| Compound | Space group | Theory | Remark | Result | measured |
|---|---|---|---|---|---|
| KAg2PS4 | I-42m | r2SCAN | - | calculated Eg (direct) 2.08 eV | - |
| LaAcAs2 | R-3m | HSE06 | - | calculated Eg (direct) 0.58 eV; calculated Eg^SOC 0.06 eV; calculated SOC-corrected minimum direct gap 0.35 eV | - |
| BeFe2PaO6 | P1 | HSE06 | - | calculated Eg (direct) 1.91 eV; calculated Eg^SOC 1.84 eV | - |
| Ba8SrSb6 | R-3 | HSE06 | - | calculated Eg (direct) 1.11 eV; calculated Eg^SOC 0.62 eV; calculated SOC-corrected minimum direct gap 1.05 eV | - |
| Na2SrHgF8 | P2/m | HSE06 | - | calculated Eg (direct) 1.08 eV; calculated Eg^SOC 1.03 eV | - |
| Li3Hf4Ni4In3Sn | R3m | HSE06 | - | calculated Eg (direct) 0.70 eV; density 9.84 g/cm³; decomposition energy (negative if stable) 45 meV/atom | - |
| Cu2ZnSiSeS3 | Pc | HSE06 | - | calculated Eg (direct) 2.74 eV; calculated Eg^SOC 2.73 eV | - |
| Cs2MgBr4 | P21/m | HSE06 | - | calculated Eg (direct) 5.39 eV; calculated Eg^SOC 5.31 eV | - |
| MgIn2Ga2O7 | P63mc | HSE06 | - | calculated Eg (direct) 3.62 eV; calculated Eg^SOC 3.46 eV | - |
| Er2MgSe4 | Pnma | HSE06 | 4f levels left out | calculated Eg (direct) 2.89 eV; calculated Eg^SOC 2.75 eV | - |
| Na4AgVCl8 | Cmmm | HSE06 | - | calculated Eg (direct) 2.34 eV | - |
| TlNpGeO5 | C2/c | r2SCAN | - | calculated Eg (direct) 1.16 eV; calculated Eg^SOC 0.80 eV | - |
| Ba3Cr2O7 | P-1 | HSE06 | - | calculated Eg (direct) 2.09 eV | - |
| C10H11N3O4 | P-1 | HSE06 | - | calculated Eg (direct) 3.98 eV; calculated Eg^SOC 3.91 eV | - |
| Bi3TaO7 | C222_1 | HSE06 | - | calculated Eg (direct) 3.54 eV; calculated Eg^SOC 3.03 eV; density 9.36 g/cm³; decomposition energy (negative if stable) 25 meV/atom | Bi3TaO7 (phase not stated): density = 9.327 g/cm³ (from XRD lattice parameters) |
| Mg2CdO3 | Cc | HSE06 | - | calculated Eg (direct) 3.24 eV; calculated Eg^SOC 3.20 eV | - |